Calculated properties

r2SCAN predicts that CsHgBiF6 (P312) (remark: doubtful) has an electron effective mass of 8.38 m_e.
r2SCAN+U gives TiVO4 (Pm, no. 6) an electrons per atom (filled shells, Ti 3d) of 1.9, a band centre from the valence band top (filled shells, Ti 3d) of -4.71 eV, an electrons per atom (filled shells, V 3d) of 2.9, a band centre from the valence band top (filled shells, V 3d) of -3.81 eV, an electrons per atom (filled shells, O 2p) of 4.9 and a band centre from the valence band top (filled shells, O 2p) of -3.99 eV.
HSE06 predicts that LaTiNO2 (I212121, no. 24) has a computed smallest direct gap of 2.313 eV.
r2SCAN predicts that Sr3GaO (Pm-3m, no. 221) has a lattice constant a of 5.119 Å, a density of 4.316 g/cm³, a mean distance to the nearest neighbour of 2.771 Å and a mean distance from Ga to its 12 nearest neighbours of 3.620 Å.